Calculated properties

* Er2S3 in Pnma: r2SCAN shifted to the HSE06 gap (remark: 4f levels left out) computed onset above band gap 0.71 eV, onset of direct absorption at 10 per μm 2.87 eV, direct absorption at 589 nm 1.1 per μm, efficiency of an ideal solar cell 0.5 μm thick by direct absorption 13.8 %
* FrAtBr2 in R-3m: r2SCAN shifted to the HSE06 gap + SOC computed onset above band gap 0.39 eV, onset of direct absorption at 10 per μm 4.09 eV, direct absorption at 589 nm 0.00 per μm, efficiency of an ideal solar cell 0.5 μm thick by direct absorption 8.1 %
* C16H10O4 in P21/c: r2SCAN+rVV10 shifted to the HSE06 gap computed onset above band gap 0.01 eV, onset of direct absorption at 10 per μm 2.61 eV, direct absorption at 589 nm 0.00 per μm
* delafossite AgFeO2 in R-3m: r2SCAN+U shifted to the HSE06 gap computed onset above band gap 0.40 eV, onset of direct absorption at 10 per μm 2.98 eV, direct absorption at 589 nm 0.00 per μm, efficiency of an ideal solar cell 0.5 μm thick by direct absorption 6.2 %
* Np3YLi4S8 in R-3m: r2SCAN shifted to the HSE06 gap computed onset above band gap 0.07 eV, onset of direct absorption at 10 per μm 1.70 eV, direct absorption at 589 nm 25 per μm, efficiency of an ideal solar cell 0.5 μm thick by direct absorption 28.6 %
* Ho2CF2 in P-3m1: r2SCAN shifted to the HSE06 gap (remark: 4f levels left out) computed onset above band gap 0.20 eV, onset of direct absorption at 10 per μm 2.28 eV, direct absorption at 589 nm 0.00 per μm, efficiency of an ideal solar cell 0.5 μm thick by direct absorption 17.8 %
* C6H18HgMnN4Sb2Se5 in P-1: r2SCAN+rVV10 shifted to the HSE06 gap computed onset above band gap 0.00 eV, onset of direct absorption at 10 per μm 2.62 eV, direct absorption at 589 nm 0.00 per μm, efficiency of an ideal solar cell 0.5 μm thick by direct absorption 19.6 %
* LaGdZn2As2O2 in P4mm: r2SCAN shifted to the HSE06 gap computed onset above band gap 0.91 eV, onset of direct absorption at 10 per μm 3.06 eV, direct absorption at 589 nm 0.54 per μm, efficiency of an ideal solar cell 0.5 μm thick by direct absorption 13.5 %